Computed values

Mn3IrGe (P213), dilute Ga solute by DFT-r2SCAN (remark: it replaces Ge; with a chemical potential of -0.21 eV for the replaced atom) => enthalpy of dissolution of the solute from its elemental form -0.45 eV